First-principles data

DFT-r2SCAN gives NbV5Ga6 (space group P2/m) an electric field gradient Vzz at Nb of 4.77 ×10²¹ V/m², an EFG asymmetry parameter η at the Nb site of 0.29, a modulus of the niobium nuclear quadrupole coupling e²Qq/h of 36.9 MHz and a highest NQR transition frequency for Nb of 6.11 MHz. DFT-r2SCAN predicts that SrPd₂B₂C (space group I4/mmm) has an electric field gradient Vzz at Sr of 3.88 ×10²¹ V/m², an EFG asymmetry parameter η at the Sr site of 0.00, a modulus of the strontium nuclear quadrupole coupling e²Qq/h of 28.6 MHz, a highest NQR transition frequency for Sr of 4.77 MHz, an electric field gradient Vzz at Pd of 12.3 ×10²¹ V/m² and an EFG asymmetry parameter η at the Pd site of 0.00. DFT-r2SCAN gives ZrPd5Al (space group P4/mmm) an electric field gradient Vzz at Zr of -1.85 ×10²¹ V/m², an EFG asymmetry parameter η at the Zr site of 0.00, a modulus of the zirconium nuclear quadrupole coupling e²Qq/h of 7.89 MHz, a highest NQR transition frequency for Zr of 2.37 MHz, an electric field gradient Vzz at Al of -0.27 ×10²¹ V/m² and an EFG asymmetry parameter η at the Al site of 0.00. r2SCAN+rVV10 predicts that K₂Pa₂UTe₆ (space group C2/m) has an electric field gradient Vzz at K of -0.80 ×10²¹ V/m², an EFG asymmetry parameter η at the K site of 0.04, a modulus of the potassium nuclear quadrupole coupling e²Qq/h of 1.16 MHz and a highest NQR transition frequency for K of 0.582 MHz. DFT-r2SCAN predicts that Ba3InIr2O9 (space group P63/mmc) has an electric field gradient Vzz at In of 0.98 ×10²¹ V/m², an EFG asymmetry parameter η at the In site of 0.00, a modulus of the indium nuclear quadrupole coupling e²Qq/h of 18.2 MHz and a highest NQR transition frequency for In of 3.03 MHz. DFT-r2SCAN predicts that LaNiBN (space group P4/nmm) has an electric field gradient Vzz at N of -0.89 ×10²¹ V/m², an EFG asymmetry parameter η at the N site of 0.00, a modulus of the nitrogen nuclear quadrupole coupling e²Qq/h of 0.440 MHz and a highest NQR transition frequency for N of 0.330 MHz. DFT-r2SCAN predicts that YOF (space group Pnma) has an electric field gradient Vzz at F of -1.18 ×10²¹ V/m² and an EFG asymmetry parameter η at the F site of 0.38. r2SCAN+rVV10 predicts that Cs₃Pb₄Cl₁₂ (space group Im3̄) has an electric field gradient Vzz at Cl of 12.4 ×10²¹ V/m², an EFG asymmetry parameter η at the Cl site of 0.08, a modulus of the chlorine nuclear quadrupole coupling e²Qq/h of 24.4 MHz and a highest NQR transition frequency for Cl of 12.2 MHz. DFT-r2SCAN predicts that MnFeAl₂ (space group I4/mmm) has an electric field gradient Vzz at Al of -0.89 ×10²¹ V/m², an EFG asymmetry parameter η at the Al site of 0.00, a modulus of the aluminum nuclear quadrupole coupling e²Qq/h of 3.16 MHz and a highest NQR transition frequency for Al of 0.948 MHz. DFT-r2SCAN gives Th₄P₃S (space group R3̄m) an electric field gradient Vzz at S of -0.40 ×10²¹ V/m², an EFG asymmetry parameter η at the S site of 0.00, a modulus of the sulfur nuclear quadrupole coupling e²Qq/h of 0.667 MHz and a highest NQR transition frequency for S of 0.333 MHz. DFT-r2SCAN gives BiSc₃(BO₃)₄ (space group R32) an electric field gradient Vzz at Bi of -12.5 ×10²¹ V/m², an EFG asymmetry parameter η at the Bi site of 0.00, a modulus of the bismuth nuclear quadrupole coupling e²Qq/h of 128 MHz, a highest NQR transition frequency for Bi of 21.3 MHz, an electric field gradient Vzz at Sc of -1.80 ×10²¹ V/m² and an EFG asymmetry parameter η at the Sc site of 0.04. r2SCAN+U gives MgFeTi(PO₄)₃ (space group R3c) an electric field gradient Vzz at Ti of 0.30 ×10²¹ V/m², an EFG asymmetry parameter η at the Ti site of 0.00, a modulus of the titanium nuclear quadrupole coupling e²Qq/h of 1.80 MHz, a highest NQR transition frequency for Ti of 0.385 MHz, an electric field gradient Vzz at P of 2.06 ×10²¹ V/m² and an EFG asymmetry parameter η at the P site of 0.54.